With DFT (r2SCAN), we obtain for Cd2Zn2SF6 (Fd-3m) an electron effective mass m* of 0.38 m_0.
Calculations on dolomite-type MgCdC2O6 (R-3) (ε = -4.5% along [11-20], all other strain components zero) with HSE06+BSE yield an EB of the lowest-lying direct exciton of 2.092 eV, a lowest optically allowed excitonic transition energy of 5.778 eV and a BSE refractive index at 589 nm of 1.808.
Calculations on BaMg3Zn2 (C2/m) with DFT (r2SCAN) yield a Ba 5p PDOS per atom integrated over occupied states of 6.0, an occupied Ba 5p band center relative to the Fermi level of -13.87 eV, a Zn 3d PDOS per atom integrated over occupied states of 10 and an occupied Zn 3d band center relative to the Fermi level of -7.26 eV.
With r2SCAN+U, we obtain for Co2O(PO4) (C2/c) (T = 600 K) a median mean free path Λ of thermal energy carriers of 7.2 nm, a κ-weighted median phonon speed of 3.5 km/s and a median lifetime of the phonons responsible for heat conduction of 2.3 ps.
With r2SCAN+rVV10, we obtain for CsScBr4 (C2/c) a mean Bader effective charge QB of Cs of 0.87 e, a mean Bader effective charge QB of Sc of 1.92 e and a mean Bader effective charge QB of Br of -0.70 e.
With DFT (r2SCAN), we obtain for Y3IrAg2 (Cmmm) an ε2 at 0.5 eV excluding the intraband (Drude) term of 75, an ε2 at 0.75 eV excluding the intraband (Drude) term of 30, an ε2 at 1 eV excluding the intraband (Drude) term of 17, an ε2 at 1.25 eV excluding the intraband (Drude) term of 13, an ε2 at 1.5 eV excluding the intraband (Drude) term of 9.7 and an ε2 at 2 eV excluding the intraband (Drude) term of 9.5.
With PBEsol+D3, we obtain for Rb3KSe2 (P-4m2) a theoretical Eg (direct) of 2.020 eV.
With r2SCAN with spin–orbit coupling, we obtain for Mo3Al8 (C2/m) (remark: The undoped crystal's own electrons and holes change the coefficient by 10 μV/K or more up to 10²⁰ per cm³ at 300 K, up to 10²¹ at 600 K and up to 10²¹ at 900 K, and the second set's often at heavier doping and lower temperature too. Those values, of which some even have their sign reversed, hang on the overlap, and on giving electrons and holes the same relaxation time. HSE06 gives these bands a gap of 0.18 eV) a Seebeck coeff. (intrinsic, 3rd most conductive direction, 300 K) of 7 uV/K, a Seebeck coeff. (intrinsic, 3rd most conductive direction, 600 K) of -9 uV/K and a Seebeck coeff. (intrinsic, 3rd most conductive direction, 900 K) of -24 uV/K.
Calculations on the arsenic self-interstitial in luzonite-type In3GaAs4 (P-43m) with hybrid DFT (HSE06) yield a transition level ε(+1/0) measured from the VBM of 0.58 eV and a transition level ε(+1/0) measured down from the CBM of 0.00 eV.
With PBEsol+DMFT at 600 K with a fixed double counting, we obtain for Ti3Ga2O (P4_132) a proportion of states on the magnetic ions at the poorer edge of the DMFT band gap, defined as 0 if the gap is absent or set by a broad band of 0.00 %.
Calculations on BaMg2InGe (I4mm) with DFT (r2SCAN) yield a wavelength at the reflectance minimum of 400 nm and a reflectivity at the bottom of the spectral dip of 44 %.
Calculations on K2Cu2ThS4 (C2/m) with HSE06 with spin–orbit coupling yield a Seebeck coefficient at zero doping and T = 900 K of -204 uV/K.
Calculations on Li on Ca's site in CaAgP (P-62m) with r2SCAN with HSE06 band edges yield a transition level ε(0/−1) measured from the VBM of 0.02 eV and a transition level ε(0/−1) measured down from the CBM of 0.13 eV.
With DFT (r2SCAN), we obtain for Y3Au4Zn7 (C2/m) a plasma frequency of 3.80 eV, an rms electron group velocity at EF of 4.84 ×10⁵ m/s, a product of electrical resistivity ρ and carrier mean free path λ of 18.1 ×10⁻¹⁶ Ω m², a min. plasma freq. of 3.00 eV, a largest intraband plasma frequency of 4.57 eV and a resistivity × MFP along the best axis of 13.2 ×10⁻¹⁶ Ω m².
Calculations on Pt4CoNi (P4/nmm) (+3% [110]/[001] shear strain) with hybrid DFT (HSE06) yield a N(E) within ~0.4 eV of EF of 0.372 states/eV per atom, a spin polarization near the Fermi level of -16.13 %, a maximum atom-resolved spin moment of 2.441 μB, an E_strain of -3.513 meV/atom and a τ_shear of 2.377 GPa.
Calculations on Zn on In's site in AgZn2InTe4 (I-42m) (in the growth that favours it most) with r2SCAN+rVV10 with HSE06 band edges yield a defect formation energy at mid-gap of -0.01 eV.
Calculations on a (010) slab of BaIn (Cmcm) (Ba termination above Ba and 2 In) with DFT (r2SCAN) yield a vertical relaxation of surface barium (negative towards the centre of the slab) of 0.02 Å.
Calculations on Pt2Pd2Mg (Immm) with DFT (r2SCAN) yield a mean atomic volume of 15.2 Å^3/atom.
Calculations on mobile electrons in BaAu2 (P6/mmm) with HSE06 with spin–orbit coupling yield a Seebeck coefficient at 600 K and a carrier concentration of 1e+18 cm⁻³ of -12 uV/K, a Seebeck coefficient at 600 K and a carrier concentration of 1e+19 cm⁻³ of -12 uV/K, a Seebeck coefficient at 600 K and a carrier concentration of 1e+20 cm⁻³ of -12 uV/K and a Seebeck coefficient at 600 K and a carrier concentration of 1e+21 cm⁻³ of -11 uV/K.
Calculations on K2ZrI2Cl4 (I4/mmm) with r2SCAN+rVV10 yield a DOS effective mass md* of the conduction band of 5.3 m_0, an effective density of states in the conduction band at 300 K of 3e+20 cm⁻³, an energy separation to the next conduction band of 0.00 eV, a hole effective mass of 1.5 m_0, an effective hole mass for density of states calculations of 2.2 m_0 and an effective density of states at the valence band edge at 300 K of 8e+19 cm⁻³.
With r2SCAN+rVV10, we obtain for amorphous Al20.9Y9.3Si6.6B1.9O61.3 (remark: a learned potential made the glass) an electronic dielectric constant of 2.95 and a total static dielectric constant of 9.99.
With r2SCAN with HSE06 band edges, we obtain for a magnesium-on-yttrium substitution in RbYO2 (R-3m) a spectral width of the emission at T = 300 K (e⁻ capture, initial q = 0) of 0.67 eV.
With r2SCAN+U, we obtain for Mn6OF11 (Amm2) a mean atomic volume of 12.8 Å^3/atom.
With r2SCAN+rVV10, we obtain for C9H18B10 (P-1) a C 2p PDOS per atom integrated over occupied states of 3.1, a normalized first moment of the occupied C 2p projected density of states about the VBM of -5.23 eV, a H 1s PDOS per atom integrated over occupied states of 0.8, a normalized first moment of the occupied H 1s projected density of states about the VBM of -4.63 eV, a B 2p PDOS per atom integrated over occupied states of 2.3 and a normalized first moment of the occupied B 2p projected density of states about the VBM of -4.48 eV.